Within r²SCAN+rVV10 with HSE06 band edges, the Mn2Au(103) [I4/mmm]/ZnSnSb2(100) [I-42d] contact (remark: this method failed a lab check: a barrier's change between two metals on one substrate) is found to have an electron barrier of 0.40 eV and a hole barrier of -0.03 eV.